Calculated properties

band alignment in G0W0 (on r2SCAN's bands) run on MgSbF5 in C2/c, (010) slab (remark: about 0.7 eV less on a face of like energy) finished: surface quasiparticle ionisation energy (IE) from G_0W_0 = 10.12 eV, EA (G0W0, most stable surface) = 2.04 eV
band alignment in G0W0 (on r2SCAN's bands) run on HgBe2Se3 in Fdd2, (010) slab finished: surface quasiparticle ionisation energy (IE) from G_0W_0 = 6.77 eV, EA (G0W0, most stable surface) = 3.90 eV